At the r²SCAN with HSE06 band edges level, interstitial Al in InAlN2 (space group Pna21) (remark: further charges may be stable) shows a no-phonon line energy for hole trapping by the defect in charge state +2 of 2.34 eV, a relaxation energy for hole capture in charge state +2 of 0.88 eV, an emission peak energy for radiative hole capture in charge state +2 of 1.46 eV and a spectral width of the emission at T = 300 K (h⁺ capture, initial q = +2) of 0.57 eV.
At the r²SCAN with HSE06 band edges level, S on F's site in Mg2(BO3)F (space group Pnma) (remark: further charges may be stable) shows a ZPL energy for electron capture by the 0 charge state of 4.07 eV, a relaxation energy for electron capture in charge state 0 of 1.45 eV, a ⟨ħω⟩ (e⁻ capture, initial q = 0) of 69 meV, a lower bound on the Huang–Rhys factor S for electron capture in charge state 0 of 20.9 and an emission maximum assuming radiative electron capture by a center of charge 0 of 2.62 eV.
At the r²SCAN with HSE06 band edges level, interstitial Ag in Ag3PS4 (space group Pmn21) shows a no-phonon line energy for hole trapping by the defect in charge state -1 of 1.33 eV, a relaxation energy for hole capture in charge state -1 of 0.53 eV, a mean phonon energy of the q → q + 1 hole-capture transition with q = -1 of 24 meV, a classical barrier for nonradiative hole capture in charge state -1 of 0.30 eV, an emission peak energy for radiative hole capture in charge state -1 of 0.80 eV and a spectral width of the emission at T = 300 K (h⁺ capture, initial q = -1) of 0.40 eV.
At the r²SCAN with HSE06 band edges level, Sr on Y's site in SrY2O4 (space group Pnma) (site 4c at 0.08 0.25 0.39) (remark: further charges may be stable) shows a ZPL energy for electron capture by the 0 charge state of 4.26 eV, a relaxation energy for electron capture in charge state 0 of 0.97 eV, a ⟨ħω⟩ (e⁻ capture, initial q = 0) of 50 meV, a lower bound on the Huang–Rhys factor S for electron capture in charge state 0 of 19.5, a classical activation energy for non-radiative electron capture by a centre of charge 0 of 2.79 eV and an emission maximum assuming radiative electron capture by a center of charge 0 of 3.29 eV.